Crystal  Space group  Theory  Conventional cell volume (hexagonal axes) [Å³]  Number of atoms in the cell
rhombohedral PbZrO3  #161  r2SCAN  435.9  30